Simulation summary

compound & space group & case & method & result \\
\hline
Na$_{2}$Se$_{2}$ (disodium diselenide) & P6$_{3}$/mmc & (10$\bar{1}$0) surface plane, terminated by Na (out of NaSe$_{2}$), with 2 Se (out of NaSe$_{2}$) and 2 Na beneath, from the bulk band edges & HSE06 & surface ionization energy 3.8 eV \\
Ca3(AsO4)2 & R-3m & electrons & r²SCAN + SOC & Seebeck coefficient at room temperature and a carrier concentration of 1e+18 cm⁻³ -390 μV/K; Seebeck coefficient at room temperature and a carrier concentration of 1e+19 cm⁻³ -201 μV/K; Seebeck coefficient at room temperature and a carrier concentration of 1e+20 cm⁻³ -63 μV/K \\